Simulation summary

Compound & Symmetry & Functional & Volume [A^3/atom] \\
\hline
Na₂Fe(CO₃)(PO₄) & P2₁/m & r2SCAN+U & 12.5 \\